Calculated properties

We ran r2SCAN with spin–orbit coupling on Na1 P1 Sn1 in P6₃mc and found that its spin splitting of the valence band is 16 meV and its SOC-induced conduction-band spin splitting is 43 meV. We ran hybrid DFT (HSE06) on a magnesium dopant on a lithium site in As1 Ba1 Li1 in P6̄m2 and found that its donor level (+1/0) above Ev is 0.99 eV and its donor ionization energy (+1/0) is 0.23 eV. When the (001) surface of Ag2MgSiTe4 in I-42m (ending in half a plane of Ag over 2 Te, from the bulk band edges) is calculated with hybrid DFT (HSE06), the surface electron affinity is 3.7 eV. When Y2Ir2Si2C in C2/m is calculated with DFT (r2SCAN), the 11 component of the elastic stiffness tensor in Voigt notation is 272 GPa, the 12 component of the elastic stiffness tensor in Voigt notation is 82.8 GPa, the 13 component of the elastic stiffness tensor in Voigt notation is 81.1 GPa, the 22 component of the elastic stiffness tensor in Voigt notation is 270 GPa, the 23 component of the elastic stiffness tensor in Voigt notation is 117 GPa and the 33 component of the elastic stiffness tensor in Voigt notation is 256 GPa.